Sc-In-Bi compound Sc6InBi (space group P4/mmm, #123) | r2SCAN meta-GGA | E_f -0.39 eV per atom
Cd2In6Sn2AsP9 (space group C2, #5) | r2SCAN+rVV10 | E_f -0.27 eV per atom
cristobalite-type BPO4 (space group I-4) | r2SCAN meta-GGA | E_f -2.45 eV per atom
anti-ThCr2Si2-type Ce2BiO2 (space group I4/mmm, #139) | r2SCAN meta-GGA | E_f -2.87 eV per atom